r2SCAN gives PSc2Tl [R-3m, No. 166] an electric field gradient Vzz at P of 0.48 ×10²¹ V/m² and a P quadrupolar asymmetry parameter ηQ of 0.00.